Computed values

According to r2SCAN + spin-orbit coupling, C8H16Br4S2Te (P21/c) has a VB spin splitting of 0.00 meV, a valence-band spin-splitting coefficient α of 0.00 eV Å, a conduction-band spin splitting Δ_c of 0.00 meV and a k-linear conduction-band spin-splitting coefficient of 0.00 eV Å.

According to r2SCAN + spin-orbit coupling, BaCa2ZnO4 (Cmcm) has a VB spin splitting of 0.00 meV, a valence-band spin-splitting coefficient α of 0.00 eV Å, a conduction-band spin splitting Δ_c of 0.00 meV and a k-linear conduction-band spin-splitting coefficient of 0.00 eV Å.